Computed values

Formula	Space group	Functional	States at the Fermi level [per eV per atom]
tetragonal ZrAuIn₂	P4/mmm, tetragonal	r²SCAN	0.39
Nb2VRu	P4/mmm	r²SCAN	0.55